DFT results

rMS-RPBEl run on MgGa₂S₃Te (P1) finished: conventional cell volume = 180.6 Å³, number of atoms in the cell = 7
MACE-MPA-0 (machine-learned potential) run on wurtzite AlSb (P6₃mc) finished: conventional cell volume = 119.8 Å³, number of atoms in the cell = 4
r2SCAN run on InGa₃NAs₃ (Pm) finished: conventional cell volume (8 atoms) = 165.0 Å³
r2SCAN run on Hf3TiSe8 (C2/m) finished: conventional cell volume (24 atoms) = 586.3 Å³
PBEsol run on Hf₃TiN₄Se₂ (Cm) finished: conventional cell volume = 284.4 Å³, number of atoms in the cell = 20
r2SCAN run on stannite-type Cu₂ZnGeSe₄ finished: conventional cell volume = 348.3 Å³, number of formula units Z = 2, volume per atom = 21.77 Å³
r2SCAN run on Li2CaSiO4 (Cm) finished: conventional cell volume (Z = 6) = 505.9 Å³
r2SCAN run on Cu2GeS2Se (Imm2) finished: conventional cell volume (12 atoms) = 232.0 Å³, volume per atom = 19.34 Å³
PBEsol run on TaNb₄P₅ (P-6m2) finished: conventional cell volume = 155.6 Å³, number of formula units Z = 1
PET-MAD-S 1.6+D3(BJ) (machine-learned potential) run on Mg₂SeS (P-4m2) finished: conventional cell volume = 96.34 Å³, number of formula units Z = 1, volume per atom = 24.08 Å³
HSE12s run on CaLaAuCu (Amm2) finished: conventional cell volume = 211.7 Å³, number of formula units Z = 2
r2SCAN run on TaSi₃C₄ (R3m) finished: conventional cell volume (hexagonal axes) = 271.4 Å³, number of atoms in the cell = 24